First-principles data

trigonal CaRh<sub>2</sub>O<sub>6</sub> (space group P-31m) by PBEsol -> wavenumber of the lowest-lying optical phonon at the Brillouin zone centre (negative if imaginary) 151.0 cm⁻¹
MgZrCu4 (space group F-43m) by r2SCAN -> wavenumber of the lowest-lying optical phonon at the Brillouin zone centre (negative if imaginary) 117.0 cm⁻¹
monoclinic RhCo<sub>4</sub>Pt<sub>3</sub> (space group C2/m) by MACE-MPA-0 (machine-learned potential) -> wavenumber of the lowest-lying optical phonon at the Brillouin zone centre (negative if imaginary) 60.93 cm⁻¹
orthorhombic ZrIrRhNi (space group Pmmm) by PBEsol -> wavenumber of the lowest-lying optical phonon at the Brillouin zone centre (negative if imaginary) 142.2 cm⁻¹, λ<sub>ep</sub> 0.326, electronic mean free path at T = 300 K 6.675 nm